First-principles data

| crystal | symmetry | functional | result |
|---|---|---|---|
| CNb<sub>2</sub>Zn | P6<sub>3</sub>/mmc | DFT (PBEsol) | unit-cell volume (Z = 2) 113.9 Å³; volume per atom 14.23 Å³ |
| β-AlGaO<sub>3</sub> | C2/m | MACE-MPA-0 (machine-learned potential) | unit-cell volume 203.1 Å³; number of atoms in the cell 20 |
| DyAgSi | P-62m | DFT (r2SCAN) | unit-cell volume 178.4 Å³; number of formula units Z 3 |
| O<sub>12</sub>VY<sub>6</sub> | R-3 | DFT (r2SCAN) | unit-cell volume (hexagonal axes) 748.4 Å³; number of atoms in the cell 57 |
| zirconium dioxide | Pca2<sub>1</sub> | MACE-MPA-0+D3(BJ) (machine-learned potential) | unit-cell volume 139.4 Å³; number of atoms in the cell 12; volume per atom 11.62 Å³ |
| AgAu<sub>3</sub>Ca<sub>4</sub>Pb<sub>8</sub> | I-42m | DFT (r2SCAN) | unit-cell volume (Z = 2) 847.5 Å³; volume per atom 26.48 Å³ |
| C<sub>3</sub>Hf<sub>2</sub>NTa<sub>2</sub> | Pmmm | DFT (r2SCAN) | unit-cell volume 92.97 Å³; number of formula units Z 1 |
| FeNiPt<sub>2</sub> | P4/mmm | DFT (LDA) | unit-cell volume (Z = 1) 51.54 Å³ |
| Y2ZnGeO6 | R3 | DFT (PBEsol) | unit-cell volume (hexagonal axes, Z = 3) 340.9 Å³ |
| HfO<sub>6</sub>Pb<sub>2</sub>Sn | P4mm | DFT (PBE) | unit-cell volume (Z = 1) 143.0 Å³ |
| GaMg<sub>2</sub>N<sub>4</sub>P | Pmn2<sub>1</sub> | r2SCANh | unit-cell volume 174.4 Å³; number of atoms in the cell 16 |
| hexagonal close-packed zinc | - | DFT (r2SCAN) | unit-cell volume (2 atoms) 28.68 Å³; volume per atom 14.34 Å³ |